Simulation summary

CsRbK₂Pt₂Te₄ (C2); DFT-PBEsol; volume of the unit cell 677.3 Å³; number of formula units Z 2
NiPtAl₂ (I4̄m2); vdW-DF3-opt1; unit cell volume (8 atoms) 105.8 Å³; volume per atom 13.22 Å³
chalcopyrite CuInS2 (I-42d); MACE-MPA-0 (machine-learned potential); unit cell volume (16 atoms) 350.9 Å³
MgZn₃Se₄ (Cc); DFT-HSE06; unit cell volume 767.0 Å³; number of formula units Z 4
Al₂GaB₆ (R3̄m); DFT-PBEsol; conventional cell volume (hexagonal axes, 27 atoms) 236.4 Å³
Au₃Ag₄Sn₂ (C2/m); DFT-PBEsol; cell volume 325.6 Å³; number of formula units Z 2
SrGe₂S₃ (P3̄m1); SCAN; unit cell volume (6 atoms) 134.2 Å³
Au₂MnSn (Fm3̄m); DFT-PBEsol; cell volume V 286.9 Å³; number of atoms in the cell 16